Calculated properties

DFT (r2SCAN) gives SnGeC in Cmmm a unit cell volume (Z = 52) of 3565 Å³.

SevenNet-0 (machine-learned potential) predicts that PbLaCsF$_6$ in P3 has a unit cell volume (Z = 1) of 160.2 Å³ and a volume per atom of 17.80 Å³.

PET-OMAD-S (machine-learned potential) gives ZnRuCa in Imma a volume of the unit cell (Z = 4) of 210.2 Å³ and a volume per atom of 17.52 Å³.

DFT (PBEsol) predicts that NiPdBa$_2$Sb$_2$ in P-6m2 has a volume of the unit cell (Z = 1) of 168.8 Å³.

SevenNet-0 (machine-learned potential) gives GaAlO3 in Imma a volume of the unit cell (Z = 4) of 187.6 Å³.

DFT (LDA) gives BAl$_3$N$_4$ in Cm a unit cell volume of 144.4 Å³, a number of formula units Z of 2 and a volume per atom of 9.027 Å³.

MACE-MPA-0 (machine-learned potential) predicts that Ti$_3$Hf$_3$Y$_4$O$_{18}$ in Cm has a unit cell volume of 745.9 Å³, a number of atoms in the cell of 56 and a volume per atom of 13.32 Å³.

DFT (LDA) gives β-GaS in P63/mmc a volume of the unit cell (Z = 4) of 165.2 Å³.